orthorhombic Pt6 Ta1 Ti5 (space group Cmmm, no. 65) by DFT-PBEsol => formation energy -0.88 eV/atom
orthorhombic Ag1 Se3 Sn1 Y1 (space group Cmcm, no. 63) by DFT-r2SCAN => theoretical least direct gap 1.78 eV, theoretical band gap with spin-orbit coupling 1.09 eV